Computed values

## Ba3W2O9 (R-3c)
r²SCAN results
mean linear expansion coefficient α at 100 K: 14.3 ×10⁻⁶ K⁻¹
mean linear expansion coefficient α at 200 K: 17.5 ×10⁻⁶ K⁻¹
mean linear expansion coefficient α at room temperature: 18.7 ×10⁻⁶ K⁻¹
mean linear expansion coefficient α at 400 K: 19.2 ×10⁻⁶ K⁻¹
mean linear expansion coefficient α at 500 K: 19.5 ×10⁻⁶ K⁻¹

## AsS6Sb3 (Pmc21, No. 26)
r²SCAN+rVV10 and r²SCAN results
elastic modulus c11: 103 GPa
elastic modulus c12: 24.4 GPa
elastic modulus c13: 17.9 GPa
elastic modulus c22: 38.9 GPa
elastic modulus c23: 15.2 GPa
elastic modulus c33: 29.6 GPa

## YFeF6 (Fm-3m)
HSE results
net spin moment: 0.62 μ_B/atom

## CdCl6CuTl2 (I4/m, No. 87)
r²SCAN+rVV10 results
formation energy relative to the convex hull: 29 meV per atom
cohesive energy (E_coh): 2.96 eV/atom
ρ: 5.33 g/cm3
ΔEf with SOC: -1.115 eV/atom